First-principles data

r2SCAN+rVV10 gives Mn$_{2}$TiO$_{6}$ (P$\bar{3}$1m) (remark: not the ground state) a volume of the conventional unit cell of 84.57 Å³ and a number of formula units Z of 1.
DFT (r2SCAN) gives Ti$_{3}$RuCN (Amm2) a cell volume V (12 atoms) of 147.0 Å³.
DFT (r2SCAN) gives rutile WO$_{2}$ (P4$_{2}$/mnm) a unit cell volume (6 atoms) of 66.54 Å³.
PBE+D3 gives Tl2O3 (Ia-3) a unit cell volume of 1222 Å³ and a number of formula units Z of 16.
vdW-DF3-opt2 predicts that KF$_{5}$ (I4/mmm) has a volume of the unit cell of 175.0 Å³ and a number of formula units Z of 2.
DFT (r2SCAN) gives Sn$_{4}$AuBa (Cmcm) a unit cell volume of 693.8 Å³ and a number of atoms in the cell of 24.
SG4 predicts that CoIr$_{2}$Mo (Cmcm) has a unit-cell volume (Z = 4) of 212.2 Å³.
r2SCANh predicts that SnBeCuNaS$_{4}$ (I$\bar{4}$) has a unit cell volume (Z = 2) of 328.2 Å³.
PET-OMat-S (machine-learned potential) predicts that AuYGe (P6$_{3}$mc) has a unit-cell volume (6 atoms) of 127.3 Å³.
OFR2 gives SnBaSeTe (Pmm2) a cell volume V (Z = 1) of 144.0 Å³.
vdW-DF2 gives ordered HgSe$_{0.2}$Te$_{0.8}$ (I$\bar{4}$m2) a volume of the conventional unit cell of 742.5 Å³ and a number of atoms in the cell of 20.
hybrid DFT (HSE06) gives Zn$_{3}$S$_{2}$Te (P6$_{3}$mc) a volume of the conventional unit cell of 273.9 Å³ and a number of atoms in the cell of 12.